First-principles data

Compound; Symmetry; Method; Minimum center-to-center spacing of two waveguides at a wavelength of 1550 nm [nm]
Mo5Si2N4Te6S2; P3; MPB, on r2SCAN with the gap of HSE06; 932